Simulation summary

LiClF2 [C2/m] was studied in r2SCAN, where its cell volume V equals 103.8 Å³, its number of atoms in the cell equals 8 and its volume per atom equals 12.97 Å³.
Within r2SCAN, NiCrTi3H5 [Imm2] is found to have a cell volume V (Z = 2) of 175.0 Å³.
Within r2SCAN, AlMg2LiF8 [P312] is found to have a cell volume V of 360.7 Å³, a number of atoms in the cell of 36 and a volume per atom of 10.02 Å³.
Within SevenNet-l3i5 (machine-learned potential), Ir4MnGe6 [I-42m] (remark: not the ground state) is found to have a cell volume V (Z = 2) of 393.6 Å³.